Calculated properties

At the r2SCAN level, interstitial O in FeCo7 (Fm-3m) shows a single-atom oxygen binding energy in the host of 0.42 eV, an effective volume of one added oxygen atom of 10.0 Å^3 and a change in total magnetization of the cell upon insertion of one O atom of 0.76 μ_B.